Simulation summary

Q: What does GW (G0W0@HSE06) give for HgAs₂ (space group P3̄m1)?
A: The calculated E_gap is 0.79 eV.

Q: What does r2SCAN meta-GGA give for BiSc3Te2 (space group R-3m)?
A: The ρph(300 K) along the best-conducting direction (r2SCAN) is 29.78 uOhm cm, the r2SCAN electrical resistivity anisotropy ratio (max/min) is 1.27, the phonon-limited resistivity at 77 K from the Ziman formula (r2SCAN) is 5.37 uOhm cm, the temperature coefficient of the phonon-limited resistivity at 300 K in r2SCAN is 0.362 % per K, the Drude relaxation time at 300 K (r2SCAN) is 17.1 fs and the unscreened plasma frequency ωp from the r²SCAN functional is 2.87 eV.